- orthorhombic Ni₂HfGe (nickel hafnium germanide) in Cmcm: r²SCAN B_0 180 GPa
- monoclinic V₈Mo₄Cr intermetallic in C2/m: r²SCAN average net Bader charge per V atom 0.42 e, average net Bader charge per Mo atom -0.78 e, average net Bader charge per Cr atom -0.24 e
- tetragonal Sr₂Pt₄Zn₃Si (strontium platinum zinc silicide) in P-4m2: r²SCAN Sr 4d contribution to N(E_F) in states per eV per Sr atom 0.45, Pt 5d contribution to N(E_F) in states per eV per Pt atom 0.25, Zn 3d contribution to N(E_F) in states per eV per Zn atom 0.009, Si 3p contribution to N(E_F) in states per eV per Si atom 0.83
- hexagonal Ba₃MoN₃ (barium molybdenum nitride) in P6₃/m: r²SCAN E_f -0.91 eV atom⁻¹
- orthorhombic Cr₃AlB₄ (chromium aluminum boride) in Pmmm: r²SCAN total solar absorptance of an opaque surface 46 %, daylight transmittance of a 10 nm film 24 %, hyperbolic bandwidth 0.00 eV, average interband dielectric loss factor ε″ over the 800–2500 nm band 44
- Sr2NiAgSi6 in Amm2: HISS computed VBM–CBM gap 0.00 eV
- orthorhombic Ag₂Bi₂SeSF₄ in Amm2: r²SCAN computed VBM–CBM gap 2.34 eV
- triclinic Li₈Ta₂O₉ (lithium tantalum oxide) in P-1, oxygen vacancy, site 2i at 0.42 0.36 0.06: HSE06 (+2/+1) defect level above the top of the valence band 3.81 eV, (+2/+1) defect level below the bottom of the conduction band 1.76 eV, (+1/0) defect level above the top of the valence band 4.42 eV, (+1/0) defect level below the bottom of the conduction band 1.15 eV, (0/−1) defect level above the top of the valence band 5.39 eV, (0/−1) defect level below the bottom of the conduction band 0.17 eV